Calculated properties

Crystal & Space group & Functional & Absorption of a small sphere in water (400 to 700 nm) [μm²/μm³] & Absorption of a small sphere in water (700 to 1350 nm) [μm²/μm³] \\
\hline
CuPaS4Tl & P2_1/m, No. 11 & r²SCAN & 16 & 4.0 \\
Al3Ge3Sr & R-3, No. 148 & r²SCAN & 6.5 & 8.5 \\